Calculated properties

HgSn$_{2}$As$_{2}$ (space group C2/m) was studied in r2SCAN+rVV10, where its cell volume V (Z = 2) equals 255.5 Å³. CsMo$_{3}$S$_{3}$ (space group P6$_{3}$/m) was studied in r2SCAN meta-GGA, where its volume of the conventional unit cell equals 340.1 Å³ and its number of formula units Z equals 2.